First-principles data

[r2SCAN+DMFT at 600 K] η-Mn₃N₂ [I4/mmm, #139]: relative contribution of one type of magnetic ion to the states at the poorer band edge (DMFT) = 0.00 %, site-averaged persistent magnetic moment μ_Mn in DMFT = 3.58 μB
[r2SCAN+DMFT at 600 K] trigonal Al1 Ba2 Cr2 F11 [P3₂, #145]: relative contribution of one type of magnetic ion to the states at the poorer band edge (DMFT) = 92 %, site-averaged persistent magnetic moment μ_Cr in DMFT = 3.93 μB
[PBEsol+DMFT at 600 K] orthorhombic Ge1 Li2 Mn1 O4 [Pmn2₁, #31]: relative contribution of one type of magnetic ion to the states at the poorer band edge (DMFT) = 0.00 %